DFT results

* CaYGa [Cmcm]: r2SCAN bare plasma frequency ω_pl 2.76 eV, rms band velocity at the Fermi level 3.72 ×10⁵ m/s, figure of merit ρ_0λ 27.4 ×10⁻¹⁶ Ω m², ħω_p,min 2.03 eV, ħω_p (max) 3.06 eV, resistivity–mean free path product along the best axis 22.0 ×10⁻¹⁶ Ω m²
* CaInGaSn [Pmmm]: r2SCAN electric field gradient V_zz at Sn 14.6 ×10²¹ V/m², electric field gradient asymmetry η at the tin nucleus 0.24
* ScCoNiGa [F-43m]: r2SCAN absorption cross section per unit volume of a small sphere in water from 400 to 700 nm 18 μm²/μm³, absorption cross section per unit volume of a small sphere in water from 700 to 1350 nm 5.4 μm²/μm³
* Ta3Mo2B6 [Cmmm]: r2SCAN elastic stiffness constant C44 240 GPa, elastic stiffness constant C55 257 GPa, elastic stiffness constant C66 213 GPa
* BaCaMgAl [F-43m]: r2SCAN average volume per atom 33 Å³/atom
* Ca5ZnO6 [C2/m], Ca interstitial: r²SCAN with HSE06 band edges (remark: further charges may be stable) number of unpaired electrons per defect of charge +2 0.00, number of unpaired electrons per defect of charge +1 1
* TeSe2O6 [R3]: HSE06 computed band-gap energy 2.3 eV
* CaScZn4 [F-43m], Lu-on-Sc substitution, substituted fraction x = 1/4: r²SCAN+D3(BJ)+SOC substitution energy E_sub 0.0 eV
* Rb2K3BaBr6 [C2/m]: r²SCAN+rVV10 mean Bader basin volume V_Bader of Rb 29.6 Å^3, mean Bader basin volume V_Bader of K 22.3 Å^3, mean Bader basin volume V_Bader of Ba 34.9 Å^3, mean Bader basin volume V_Bader of Br 47.5 Å^3
* Rb3LiU2S6 [C2/m]: r²SCAN+rVV10 shortest U–S distance 2.71 Å, shortest Li–S distance 2.82 Å, shortest Rb–S distance 3.25 Å
* Ti4MnAl3 [P4/mmm], double counting: fixed, bands: pbesol, kelvin: 600: PBEsol+DMFT at 600 K with a fixed double counting percentage of magnetic-ion-derived states at the poorer edge of the DMFT gap E_g, reported as 0 if E_g is zero or set by a wide band 0.00 %
* La2Pd4In3Si [P-4m2]: optB86b-vdW (remark: doubtful) average DOS within approximately ±0.2 eV of the Fermi level 0.605 states/eV per atom
* Na3CdIn3Br8 [R-3m]: HSE06 computed band-gap energy 2.9 eV
* Ce2Rh6H [Fm-3m]: r2SCAN reflectance at 450 nm 53 %, reflectance at 550 nm 44 %, reflectance at 633 nm 64 %, reflectance at 650 nm 65 %
* USiSe [I4/mmm]: r2SCAN modulus of rigidity (G) 56.8 GPa, Young's modulus 139 GPa, Poisson ratio 0.23, calculated density 8.79 g/cm^3, incompressibility K 83.6 GPa, universal anisotropy index A^U 0.39 [experimental value: USiSe (tetragonal, P4/nmm): density 8.98 g/cm³ (X-ray density)]
* C3H3N3O2 [P2_1/c]: r2SCAN bandgap (r2SCAN, SOC not included) 2.57 eV